First-principles data

r2SCAN+U predicts that the actinium cobalt manganese oxide Ac<sub>2</sub>CoMnO<sub>6</sub> (Fm-3m) has an average spin moment per Co atom including induced moments of 3 μ_B and an average spin moment per Mn atom including induced moments of 3 μ_B. DFT (r2SCAN) predicts that the manganese vanadium germanide Mn<sub>2</sub>VGe (Fm-3m) has an average spin moment per Mn atom including induced moments of 3.48 μ_B and an average spin moment per V atom including induced moments of 2.05 μ_B. r2SCAN+U predicts that HgMn(SeO4)2 (C2/m) has an average spin moment per Mn atom including induced moments of 5 μ_B. DFT (r2SCAN) gives O6RhSr2Ti (#12) an average spin moment per Rh atom including induced moments of 0.99 μ_B. r2SCAN+U predicts that Li4SnVO6 (C2) has an average spin moment per V atom including induced moments of 1 μ_B. r2SCAN+rVV10 gives NiGa<sub>2</sub>S<sub>4</sub> (nickel thiogallate) (P-3m1) an average spin moment per Ni atom including induced moments of 2 μ_B. DFT (r2SCAN) predicts that the lithium magnesium mercury fluoride LiMgHgF<sub>6</sub> (C2/c) has an average spin moment per Hg atom including induced moments of 1 μ_B. DFT (r2SCAN) gives intermetallic ScTi<sub>2</sub>Mo (P4/mmm) an average spin moment per Sc atom including induced moments of 0.75 μ_B, an average spin moment per Ti atom including induced moments of 0.50 μ_B and an average spin moment per Mo atom including induced moments of 0.28 μ_B. r2SCAN+U predicts that manganous carbonate (MnCO3) (No. 62) has an average spin moment per Mn atom including induced moments of 5 μ_B. r2SCAN+U predicts that the silver molybdenum fluoride AgMoF<sub>6</sub> (P-1) has an average spin moment per Mo atom including induced moments of 1 μ_B. DFT (r2SCAN) gives the magnesium zinc cobalt oxide Mg<sub>14</sub>ZnCoO<sub>16</sub> (P4/mmm) an average spin moment per Co atom including induced moments of 2.95 μ_B. DFT (r2SCAN) predicts that intermetallic ZrVSn (I4/mmm) (remark: The state that began with all its spins parallel has lost its moments, and lies 192 meV per spin above this order in r2SCAN, which is far less than parallel spins do in the model. So its spins don't follow the model, and none of these values can be relied on) has an average spin moment per V atom including induced moments of 1.84 μ_B. DFT (r2SCAN) gives the lanthanum nickel oxide La<sub>2</sub>NiO<sub>4</sub> (P4<sub>2</sub>/ncm) an average spin moment per Ni atom including induced moments of 1.82 μ_B. DFT (r2SCAN) predicts that Y<sub>4</sub>SiSb<sub>2</sub> (I-42d) has an average spin moment per Y atom including induced moments of 0.46 μ_B. r2SCAN+U predicts that the barium manganese molybdenum oxide Ba<sub>3</sub>MnMo<sub>2</sub>O<sub>9</sub> (C2) has an average spin moment per Mn atom including induced moments of 5 μ_B and an average spin moment per Mo atom including induced moments of 1 μ_B. r2SCAN+U predicts that NiKAsF<sub>6</sub> (P3) has an average spin moment per Ni atom including induced moments of 2 μ_B. DFT (r2SCAN) gives the gadolinium silver oxide GdAgO<sub>2</sub> (P6<sub>3</sub>/mmc) an average spin moment per Gd atom including induced moments of 7 μ_B. DFT (r2SCAN) predicts that NiAs-type MnSe (P63/mmc) has an average spin moment per Mn atom including induced moments of 4.77 μ_B. DFT (r2SCAN) gives the vanadium manganese silicide V<sub>6</sub>MnSi (Pm-3) an average spin moment per V atom including induced moments of 0.32 μ_B and an average spin moment per Mn atom including induced moments of 2 μ_B. r2SCAN+U gives Ba4FeRe2O12 (C2/m) an average spin moment per Fe atom including induced moments of 4 μ_B. DFT (r2SCAN) predicts that intermetallic Ti<sub>2</sub>W (P-3m1) (remark: The state that began with all its spins parallel has lost its moments, and lies 10.0 meV per spin above this order in r2SCAN, which is far less than parallel spins do in the model. So its spins don't follow the model, and none of these values can be relied on) has an average spin moment per Ti atom including induced moments of 0.58 μ_B. DFT (r2SCAN) gives intermetallic Hf<sub>3</sub>Fe<sub>2</sub>Zn<sub>3</sub> (P-62m) an average spin moment per Fe atom including induced moments of 1.61 μ_B. r2SCAN+U gives Ni2Pd3O8 (C2/m) an average spin moment per Ni atom including induced moments of 2 μ_B. DFT (r2SCAN) predicts that the lanthanum copper palladium oxide LaCu<sub>3</sub>Pd<sub>4</sub>O<sub>12</sub> (Im-3) has an average spin moment per Cu atom including induced moments of 1.06 μ_B. DFT (r2SCAN) predicts that Sr3V2H2O5 (Immm) has an average spin moment per V atom including induced moments of 2 μ_B. r2SCAN+U predicts that SrEuO<sub>2</sub>H<sub>2</sub>Br<sub>2</sub> (Cm) has an average spin moment per Eu atom including induced moments of 6.99 μ_B. DFT (r2SCAN) gives the potassium gadolinium iron oxide KGdFeO<sub>3</sub> (Cmcm) an average spin moment per Gd atom including induced moments of 6.96 μ_B and an average spin moment per Fe atom including induced moments of 3.96 μ_B. r2SCAN+U gives KFe(CO3)2 (R-3) an average spin moment per Fe atom including induced moments of 5 μ_B. DFT (r2SCAN) predicts that the magnesium cobalt manganese oxide Mg<sub>30</sub>CoMnO<sub>32</sub> (P4/mmm) has an average spin moment per Co atom including induced moments of 2.94 μ_B and an average spin moment per Mn atom including induced moments of 4.93 μ_B. DFT (r2SCAN) gives inverse spinel diiron nickel tetraoxide (Imma) an average spin moment per Ni atom including induced moments of 1.85 μ_B. DFT (r2SCAN) gives Fe<sub>2</sub>Ho<sub>2</sub>Si<sub>2</sub>C (C2/m) (remark: With all its spins parallel, the crystal lies 32 meV per spin above this order in r2SCAN, which is far less than in the model. So its spins don't follow the model, and none of these values can be relied on) an average spin moment per Fe atom including induced moments of 1.29 μ_B. DFT (r2SCAN) gives intermetallic ScCo<sub>2</sub>Ga (P4/mmm) (remark: The state that began with all its spins parallel has moments of quite other sizes, and lies 42 meV per spin above this order in r2SCAN, which is far less than in the model. So its spins don't follow the model, and none of these values can be relied on) an average spin moment per Co atom including induced moments of 0.76 μ_B.